Computed values

r2SCAN meta-GGA predicts that HfGaAl (Imma) has a convex hull distance ΔE_hull of 27 meV atom⁻¹, an E_coh per atom of 4.75 eV per atom, a N(E_F) of 0.21 per eV per atom, a band value of the electronic specific heat coefficient of 1.50 mJ/(mol K²), a ρ_calc of 9.11 g/cc and a formation energy per atom including spin-orbit coupling of -0.488 eV per atom.
a learned potential, harmonic, on a structure that the potential relaxed and DFT didn't predicts that La2PtGe (Amm2) has a first phononic band gap edge ratio from a machine-learned interatomic potential (upper/lower, 1 when there is no gap) of 1, a zero-point vibrational energy (ZPVE) from a machine-learning interatomic potential of 19.3 meV atom⁻¹ and a vibrational entropy at 298 K by a learned potential of 177.6 J/(mol K).
r2SCAN meta-GGA gives gadolinium oxyselenide (Gd2O2Se) (P3̄m1) a C_v(50 K) of 27.0 J/(mol K), a C_v(100 K) of 61.5 J/(mol K), a C_v(200 K) of 95.5 J/(mol K), a C_v(298 K) of 109.0 J/(mol K), a C_v(600 K) of 120.5 J/(mol K) and a C_v(1000 K) of 123.0 J/(mol K).
r2SCAN meta-GGA predicts that Ti₂Ru₃Al (P4/mmm) has a convex hull distance ΔE_hull of 11 meV atom⁻¹, an E_coh per atom of 6.15 eV per atom, a N(E_F) of 0.42 per eV per atom, a band value of the electronic specific heat coefficient of 5.88 mJ/(mol K²) and a ρ_calc of 8.40 g/cc.
r2SCAN meta-GGA predicts that Hf₃GaN (Cmcm) has a convex hull distance ΔE_hull of 0.0 meV atom⁻¹, an E_coh per atom of 6.47 eV per atom, a N(E_F) of 0.47 per eV per atom, a band value of the electronic specific heat coefficient of 5.55 mJ/(mol K²), a ρ_calc of 12.6 g/cc and a formation energy per atom including spin-orbit coupling of -1.132 eV per atom.
DFT (PBEsol) predicts that Rb2HCl (P4/mmm) has a linear CTE α_avg (300 K) of 41.59 ppm/K, a mode-averaged Grüneisen parameter at T = 300 K of 1.583, a constant-pressure heat capacity (Cp) at 300 K of 96.92 J/(mol K) and an entropy at 298.15 K of 167.36 J/(mol K).
r2SCAN meta-GGA gives ScHfNi₂Ga₄ (Amm2) a convex hull distance ΔE_hull of 0.0 meV atom⁻¹, an E_coh per atom of 4.53 eV per atom, a N(E_F) of 0.23 per eV per atom, a band value of the electronic specific heat coefficient of 4.40 mJ/(mol K²), a ρ_calc of 8.53 g/cc and a formation energy per atom including spin-orbit coupling of -0.643 eV per atom.
r2SCAN meta-GGA gives La₂CoRu₂ (Immm) a convex hull distance ΔE_hull of 86 meV atom⁻¹, an E_coh per atom of 5.14 eV per atom, a N(E_F) of 0.75 per eV per atom, a band value of the electronic specific heat coefficient of 8.90 mJ/(mol K²) and a ρ_calc of 8.50 g/cc.
r²SCAN+rVV10 predicts that RbNaMnS₃ (P1̄) has a convex hull distance ΔE_hull of 74 meV atom⁻¹, an E_coh per atom of 3.52 eV per atom, a N(E_F) of 0.16 per eV per atom, a band value of the electronic specific heat coefficient of 2.28 mJ/(mol K²) and a ρ_calc of 3.07 g/cc.
r2SCAN meta-GGA gives Y₂CuAl₇ (P4mm) a convex hull distance ΔE_hull of 58 meV atom⁻¹, an E_coh per atom of 4.11 eV per atom, a N(E_F) of 0.34 per eV per atom, a band value of the electronic specific heat coefficient of 8.0 mJ/(mol K²) and a ρ_calc of 3.79 g/cc.
r2SCAN meta-GGA predicts that B2 cobalt aluminide (CoAl) (Pm3̄m) has a linear CTE α_avg (300 K) of 8.444 ppm/K, a mode-averaged Grüneisen parameter at T = 300 K of 1.600, a constant-pressure heat capacity (Cp) at 300 K of 43.30 J/(mol K) and an entropy at 298.15 K of 40.10 J/(mol K). In the lab, it shows a standard entropy of 54.4 J/(mol K) (cubic, 298 K).
r²SCAN+rVV10 predicts that MgHg₂Se₂S (Cmc2₁) has a vibrational entropy at 50 K of 61.8 J/(mol K), a vibrational entropy at 100 K of 118.8 J/(mol K), a vibrational entropy at 200 K of 200.4 J/(mol K), a vibrational entropy at 298 K of 255.0 J/(mol K), a vibrational entropy at 600 K of 356.4 J/(mol K) and a vibrational entropy at 1000 K of 432.6 J/(mol K).
PBEsol+DMFT gives CuCoZnGa (F4̄3m) a γ_el of 10.368 mJ/(mol K²).
r2SCAN meta-GGA predicts that EuIr₂B₂ (Fddd) has a convex hull distance ΔE_hull of 0.0 meV atom⁻¹, an E_coh per atom of 6.55 eV per atom, a N(E_F) of 0.36 per eV per atom, a band value of the electronic specific heat coefficient of 4.25 mJ/(mol K²), a ρ_calc of 12.34 g/cc and a formation energy per atom including spin-orbit coupling of -0.777 eV per atom.
r2SCAN meta-GGA predicts that MgCo₂NiC (P4/mmm) has a convex hull distance ΔE_hull of 37 meV atom⁻¹, an E_coh per atom of 4.71 eV per atom, a N(E_F) of 0.17 per eV per atom, a band value of the electronic specific heat coefficient of 1.95 mJ/(mol K²) and a ρ_calc of 6.49 g/cc.
r2SCAN meta-GGA gives CuAu₂Te₄ (C2/m) a convex hull distance ΔE_hull of 114 meV atom⁻¹, an E_coh per atom of 2.81 eV per atom, a N(E_F) of 0.46 per eV per atom, a band value of the electronic specific heat coefficient of 7.56 mJ/(mol K²), a ρ_calc of 9.40 g/cc and a formation energy per atom including spin-orbit coupling of 0.023 eV per atom.